Simulation summary

r2SCAN meta-GGA run on tetragonal Li2AcBS4 (I-42m) finished: B–S nearest-neighbor distance = 1.95 angstrom, Li–S nearest-neighbor distance = 2.46 angstrom, Ac–S nearest-neighbor distance = 3.09 angstrom
r2SCAN meta-GGA run on orthorhombic Ba6ZnIn5 (Cmmm) finished: Ba–Zn nearest-neighbor distance = 3.62 angstrom, Ba–In nearest-neighbor distance = 3.63 angstrom
r2SCAN meta-GGA run on RbNaHgF6 (P312) finished: Hg–F nearest-neighbor distance = 2.08 angstrom, Na–F nearest-neighbor distance = 2.30 angstrom, Rb–F nearest-neighbor distance = 2.81 angstrom
r2SCAN meta-GGA run on monoclinic Na2CrUS4 (P2/m) finished: Cr–S nearest-neighbor distance = 2.53 angstrom, U–S nearest-neighbor distance = 2.71 angstrom, Na–S nearest-neighbor distance = 2.80 angstrom
r²SCAN+rVV10 run on orthorhombic Na2SrBr4 (Imma) finished: Na–Br nearest-neighbor distance = 2.81 angstrom, Sr–Br nearest-neighbor distance = 3.01 angstrom
r2SCAN meta-GGA run on spinel zinc rhodium oxide finished: Zn–O nearest-neighbor distance = 1.99 angstrom, Rh–O nearest-neighbor distance = 2.05 angstrom
r2SCAN meta-GGA run on SrMnAsF (P4/nmm) finished: Sr–F nearest-neighbor distance = 2.48 angstrom, Mn–As nearest-neighbor distance = 2.55 angstrom
r2SCAN meta-GGA run on monoclinic Sc2Nb4Ga3C3 (C2/c) finished: Nb–C nearest-neighbor distance = 2.15 angstrom, Sc–C nearest-neighbor distance = 2.31 angstrom, Nb–Ga nearest-neighbor distance = 2.80 angstrom
r²SCAN+rVV10 run on orthorhombic CsUZrTe5 (Pmma) finished: Zr–Te nearest-neighbor distance = 2.89 angstrom, U–Te nearest-neighbor distance = 3.13 angstrom, NN Te–Te separation = 3.15 angstrom, Cs–Te nearest-neighbor distance = 3.90 angstrom
r2SCAN meta-GGA run on tetragonal CeCoGeH (P4/nmm) finished: Co–Ge nearest-neighbor distance = 2.38 angstrom, Ce–H nearest-neighbor distance = 2.41 angstrom
r2SCAN meta-GGA run on rhombohedral LaNiPt2 (R-3m) finished: Ni–Pt nearest-neighbor distance = 2.57 angstrom, La–Pt nearest-neighbor distance = 3.11 angstrom, La–Ni nearest-neighbor distance = 3.15 angstrom
r²SCAN+rVV10 run on monoclinic KSe3 (C2) finished: NN Se–Se separation = 2.35 angstrom, K–Se nearest-neighbor distance = 3.26 angstrom
r2SCAN meta-GGA run on tetragonal LaNiBN (P4/nmm) finished: B–N nearest-neighbor distance = 1.45 angstrom, Ni–B nearest-neighbor distance = 2.14 angstrom, La–N nearest-neighbor distance = 2.54 angstrom
r2SCAN meta-GGA run on V2NiGa (P4/mmm) finished: Ni–Ga nearest-neighbor distance = 2.51 angstrom, NN V–V separation = 2.51 angstrom
r2SCAN meta-GGA run on monoclinic La3Pd2Cu (P21/m) finished: Pd–Cu nearest-neighbor distance = 2.79 angstrom, La–Pd nearest-neighbor distance = 3.01 angstrom
r2SCAN meta-GGA run on tetragonal FeNiRh4In2 (P4/mmm) finished: Fe–Rh nearest-neighbor distance = 2.67 angstrom, Rh–In nearest-neighbor distance = 2.67 angstrom, Ni–Rh nearest-neighbor distance = 2.68 angstrom
r2SCAN meta-GGA run on Co7Rh3 (C2/m) finished: Co–Rh nearest-neighbor distance = 2.52 angstrom, NN Co–Co separation = 2.53 angstrom
r²SCAN+rVV10 run on Cs2RhNp2Se6 (P-1) finished: Rh–Se nearest-neighbor distance = 2.58 angstrom, Np–Se nearest-neighbor distance = 2.83 angstrom, Cs–Se nearest-neighbor distance = 3.54 angstrom
r2SCAN meta-GGA run on monoclinic Fe3Co (P21/m) finished: Fe–Co nearest-neighbor distance = 2.43 angstrom, NN Fe–Fe separation = 2.46 angstrom
r2SCAN meta-GGA run on trigonal YScAu2Ga2 (P-3m1) finished: Au–Ga nearest-neighbor distance = 2.56 angstrom, Sc–Ga nearest-neighbor distance = 2.96 angstrom, Y–Au nearest-neighbor distance = 3.20 angstrom
r2SCAN meta-GGA run on tetragonal LiTaO3 (lithium tantalate) (P4mm) finished: Ta–O nearest-neighbor distance = 1.82 angstrom, Li–O nearest-neighbor distance = 2.10 angstrom
r2SCAN meta-GGA run on CaMgPt2Ga4 (Amm2) finished: Pt–Ga nearest-neighbor distance = 2.57 angstrom, Mg–Pt nearest-neighbor distance = 2.76 angstrom, Ca–Pt nearest-neighbor distance = 2.77 angstrom
r2SCAN meta-GGA run on trigonal BiPdSe (P3m1) finished: Pd–Se nearest-neighbor distance = 2.60 angstrom, Bi–Pd nearest-neighbor distance = 2.74 angstrom
r2SCAN meta-GGA run on rhombohedral CoCuSn6 (R-3) finished: Co–Sn nearest-neighbor distance = 2.50 angstrom, Cu–Sn nearest-neighbor distance = 2.65 angstrom
r2SCAN meta-GGA run on rhombohedral Rb2Hg(SeO3)2 (R-3m) finished: Se–O nearest-neighbor distance = 1.70 angstrom, Hg–O nearest-neighbor distance = 2.41 angstrom, Rb–O nearest-neighbor distance = 2.96 angstrom
r2SCAN meta-GGA run on nowackiite (Cu6Zn3As4S12) finished: As–S nearest-neighbor distance = 2.25 angstrom, Cu–S nearest-neighbor distance = 2.26 angstrom, Zn–S nearest-neighbor distance = 2.32 angstrom
r²SCAN+rVV10 run on K4Np3PuSe8 (R-3m) finished: Np–Se nearest-neighbor distance = 2.95 angstrom, Pu–Se nearest-neighbor distance = 2.95 angstrom, K–Se nearest-neighbor distance = 3.29 angstrom
r2SCAN meta-GGA run on monoclinic K2TiSi6O15 (Cc) finished: Si–O nearest-neighbor distance = 1.58 angstrom, Ti–O nearest-neighbor distance = 1.93 angstrom, K–O nearest-neighbor distance = 2.72 angstrom
r2SCAN meta-GGA run on orthorhombic Hf4NiN2 (Cmcm) finished: Hf–N nearest-neighbor distance = 2.24 angstrom, Hf–Ni nearest-neighbor distance = 2.55 angstrom
r²SCAN+rVV10 run on In2ZrNb2S6 (R32) finished: Nb–S nearest-neighbor distance = 2.49 angstrom, Zr–S nearest-neighbor distance = 2.57 angstrom, In–S nearest-neighbor distance = 2.86 angstrom
r²SCAN+U run on low-temperature 2H-barium manganite finished: Mn–O nearest-neighbor distance = 1.90 angstrom, Ba–O nearest-neighbor distance = 2.82 angstrom
r2SCAN meta-GGA run on skutterudite CeOs4As12 finished: Os–As nearest-neighbor distance = 2.45 angstrom, Ce–As nearest-neighbor distance = 3.24 angstrom